Simulation summary

crystal, space group, theory, remark, heat of formation [eV atom⁻¹]
vanadyl arsenate, Cc, r2SCAN, -, -1.86
Ta2Ni2Au, P4/mbm, AM05, doubtful: it includes the strain energy of another functional's geometry, -0.20